{"compound": "MgSn(PO4)2", "space_group": "C2/m", "system": "300 K", "method": "DFT (r2SCAN)", "frequency below which heat is carried in 100 nm grains (50%) [cm-1]": 105, "frequency below which heat is carried in 100 nm grains (90%) [cm-1]": 256}